First-principles data

Formula	Symmetry	Method	Result
Rb2NaHgF6	Fm-3m	optPBE-vdW	volume of the conventional unit cell 711.2 Å³; number of formula units Z 4
MgCrC (magnesium chromium carbide)	Pbcm, No. 57	DFT (r2SCAN)	volume of the conventional unit cell 141.4 Å³; number of formula units Z 4
FeO(OH)	P1, No. 1	DFT (r2SCAN)	volume of the conventional unit cell (20 atoms) 183.2 Å³; volume per atom 9.160 Å³
Bi3GaO6 (bismuth gallium oxide)	R3, No. 146	DFT-PBE	volume of the conventional unit cell (hexagonal axes) 456.6 Å³; number of atoms in the cell 30
ZnHg3S3Te	Pmn21, No. 31	DFT-PBEsol	volume of the conventional unit cell 411.0 Å³; number of formula units Z 2
Bi2NiO6	P42/mnm	hybrid DFT (HSE06)	volume of the conventional unit cell (18 atoms) 223.9 Å³; volume per atom 12.44 Å³
MnMoN	P4/nmm	DFT (r2SCAN)	volume of the conventional unit cell 67.02 Å³; number of atoms in the cell 6
Pb3SSe2	C2/c, No. 15	PET-OMAD-S (machine-learned potential)	volume of the conventional unit cell (24 atoms) 660.5 Å³